Calculated properties

Compound, Symmetry, Functional, Unscreened intraband plasma energy [eV], Lowest principal unscreened plasma frequency [eV], ħω of the lowest plasmon [eV], Plasmonic quality factor −ε_1/ε_2 at 633 nm, Fraction of incident sunlight absorbed by an opaque specimen [%], T_vis of a 10 nm film [%]
Hf2Ni3Cu2, C2/m, r2SCAN, 3.73, 2.96, 14.83, 0.29, 38, 25